monoclinic BiSbSiO5 in Cm, No. 8 by PBEsol → CBM effective mass 0.41 m₀
Tl2In3Re5O20 in C2/c by r2SCAN → modulus of rigidity 6 GPa, Young's modulus 16 GPa
Ga7BN8 in Cm, C on N's site, site 4b at 0.08 0.28 0.53 by HSE06 → charge-state transition level (0/-1) referenced to the VBM 1.10 eV, charge-state transition level (0/-1) under the CBM 2.33 eV
ScZn12 on a 4H-SiC (0001) substrate by r2SCAN → interfacial energy 1.64 J m-2
trigonal BiPdTeO6 in P-31c, No. 163 by HSE06 → electronic contribution to the dielectric constant 5.83, n 2.42, birefringence Δn 0.210, reflectance R (hν < Eg) 0.172, electronic polarizability 17.8 Å³ per formula unit
tetragonal ZrNi2Au in I-4m2, No. 119 by r2SCAN → colour parameter L* 80, CIELAB a* -2, b* coordinate in CIELAB colour space -1, CIELAB chroma C* 2
PtBi on a c-BN (110) substrate by r2SCAN → interfacial energy 3.42 J m-2
triclinic HgGaCl4 in P-1, No. 2, at 4 GPa by B3PW91 → calculated minimum direct energy gap 4.231 eV
AlN in Fm-3m, +2.4% shear strain between [110] and [001] by HSE06 → calculated electronic band gap 5.78 eV; vs measured: unstrained AlN (phase not stated): band gap 6.2 eV (298 K, second group's measurement, ±0.1 eV, optical absorption)
Hg4ZnS4Se in R3m by SevenNet-0 (machine-learned potential) → average volume per atom 26.4 A^3/atom
LaCoSn3 in Cmmm by r2SCAN → 5s orbital population per Sn atom (occupied states) 1.4, DOS-weighted average of E − EF over occupied Sn 5s states -7.56 eV, 5p orbital population per Sn atom (occupied states) 2.7, DOS-weighted average of E − EF over occupied Sn 5p states -2.82 eV
In3Al2P3As2 in R3m, -3.6% biaxial strain in the (0001) plane by PET-OMat-S+D3(BJ) (machine-learned potential) → E(ε) − E(0) 29.23 meV atom⁻¹, average in-plane stress (tensile positive) -5.494 GPa
monoclinic Ca8MnFe2N8 in C2/m, No. 12 by r2SCAN → maximum local magnetic moment 3.22 μ_B, saturation magnetic polarisation Js 0.04 T, abs(P(EF)) 100 %, energy gain of the FM state over the most stable alternative spin configuration -59 meV per magnetic atom
rhombohedral Al2SiC in R-3m, No. 166 by r2SCAN → density ρ 3.10 g/cm³, cohesive energy of the solid 4.83 eV/atom, electronic density of states at the Fermi level N(EF) 0.144 per eV per atom
orthorhombic Mg8B5N10I in Imma, No. 74, I on the N site, site 16j at 0.14 0.12 0.1, in the growth that favours it most by r2SCAN with HSE06 band edges (remark: further charges may be stable) → ΔEf(q = +2) with the Fermi energy at the VBM 0.90 eV, ΔEf(q = +1) with the Fermi energy at the VBM 2.20 eV, ΔEf(q = 0) with the Fermi energy at the VBM 3.08 eV
rhombohedral La2Ga2Se in R-3m, No. 166 by r2SCAN+rVV10 → principal EFG component Vzz at the La site 2.41 ×10²¹ V/m², asymmetry parameter η of the La EFG tensor 0.00, La quadrupolar coupling magnitude 12.0 MHz, highest-frequency La NQR line 2.57 MHz, principal EFG component Vzz at the Ga site -1.27 ×10²¹ V/m², asymmetry parameter η of the Ga EFG tensor 0.00
cubic ScNiRuIn in F-43m, No. 216 by r2SCAN → R at λ = 450 nm 50 %, R at λ = 550 nm 46 %, R at λ = 633 nm 47 %, R at λ = 650 nm 48 %
tetragonal LiHf2Ti in P4/mmm, No. 123 by MACE-MPA-0 (machine-learned potential) → frequency of the lowest Γ-point optical mode (negative values denote imaginary frequencies) 65.96 cm⁻¹
monoclinic BiSb3Te6 in Cm, No. 8, Sb interstitial, in the growth that favours it most by r2SCAN+rVV10 with HSE06 band edges (remark: further charges may be stable) → ΔEf(q = +3) with the Fermi energy at the VBM 1.06 eV, ΔEf(q = 0) with the Fermi energy at the VBM 2.42 eV, ΔEf(q = -1) with the Fermi energy at the VBM 3.12 eV
monoclinic Sr2LaAl2Sb4 in C2/m, No. 12 by r2SCAN+rVV10 → average volume per atom 31.0 A^3/atom
monoclinic C8H5F in P21, No. 4 by r2SCAN+rVV10 shifted to the HSE06 gap → RI at 589 nm (close to the ab-plane normal) 1.59, index of refraction along b at a wavelength of 589 nm 1.95, RI at 589 nm (vibration direction 5° from a) 2.05
monoclinic HgZn2Be7Te10 in C2, No. 5 by r2SCAN+rVV10 → lattice thermal conductivity along the a axis at 300 K from the Boltzmann transport equation with r2SCAN 6.11 W/(m·K), r2SCAN lattice thermal conductivity κL in the b direction at 300 K from the phonon Boltzmann equation 3.88 W/(m·K), c-axis phonon thermal conductivity κph at T = 300 K (Boltzmann transport equation, r²SCAN meta-GGA) 6.41 W/(m·K), phonon mean free path at 50% cumulative lattice thermal conductivity at 300 K (BTE, r2SCAN) 48.7 nm, lattice contribution to the thermal conductivity at 300 K (directional average, single isotope per element, r2SCAN + BTE) 5.81 W/(m·K), four-phonon scattering fraction for heat-carrying modes at 300 K from the Boltzmann transport equation with r2SCAN 13.2 %
monoclinic CdSe6Br2 in C2/m, No. 12 by r2SCAN + SOC → spin-orbit-induced spin splitting in the valence band 0.00 meV, coefficient α of the SOC-induced valence-band spin splitting 0.00 eV Å, spin splitting of the conduction band 0.00 meV, k-linear conduction-band spin-splitting coefficient 0.00 eV Å
hexagonal K3Nb3Si2O13 in P-62c, No. 190 by r2SCAN shifted to the HSE06 gap → direct absorption onset at α = 1 μm⁻¹ 3.93 eV, calculated onset–gap separation (E_onset − E_gap) 0.22 eV, direct absorption onset at α = 10 μm⁻¹ 4.65 eV, direct absorption coefficient at 589 nm 0.00 per μm, photovoltaic efficiency limit of a 0.5 μm film from direct optical transitions 0.2 %
monoclinic RbLiCaBr4 in P21/m, No. 11 by HSE06 → calculated electronic band gap 5.37 eV
monoclinic ZrV2O6 in Cm, No. 8 by r2SCAN+U and HSE06 (remark: signs depend on the cell's orientation) → piezoelectric matrix element d31 (strain-charge form) -7.2 pC/N, piezoelectric matrix element d32 (strain-charge form) 1.5 pC/N, piezoelectric matrix element d33 (strain-charge form) 13.6 pC/N, piezoelectric matrix element d35 (strain-charge form) 17.4 pC/N
Fe11Co5 in Pm-3m by r2SCAN → formation energy from the elements -0.15 eV/atom
tetragonal Y2CuAu3Ge4 in P-4m2, No. 115 by r2SCAN → 4s orbital population per Ge atom (occupied states) 1.5, DOS-weighted average of E − EF over occupied Ge 4s states -8.96 eV, 4p orbital population per Ge atom (occupied states) 3.1, DOS-weighted average of E − EF over occupied Ge 4p states -3.77 eV
tetragonal CaMnRuP2 in I-4m2, No. 119 by r2SCAN (remark: metallic, and in good metals electrons carry most of the heat) → K/μ 1.36, longitudinal acoustic velocity 6.17 km/s, transverse elastic wave velocity vt 3.76 km/s, vm 4.15 km/s, ΘD 494 K, amorphous limit of the lattice thermal conductivity 1.2 W/(m·K)
α-Al2O3 in R-3c, Mg on Al's site next to N on O's site by HSE06 → charge-state transition level (+3/+2) referenced to the VBM 1.01 eV, charge-state transition level (+3/+2) under the CBM 7.10 eV, charge-state transition level (+2/+1) referenced to the VBM 1.51 eV, charge-state transition level (+2/+1) under the CBM 6.59 eV, charge-state transition level (+1/0) referenced to the VBM 1.61 eV, charge-state transition level (+1/0) under the CBM 6.49 eV
hcp europium by r2SCAN → C12 15.9 GPa, C13 3.6 GPa, C44 9.9 GPa
tetragonal BaCaGa in I4mm, No. 107 by r2SCAN → net magnetic moment μ 0.00 Bohr magnetons per atom